[r2SCAN] ZnCo3S8 (P6_3/mmc, #194): magnetic moment per formula unit = 3.0 μB
[PBE] spinel MnRh2O4: magnetic moment per formula unit = 0.00 μB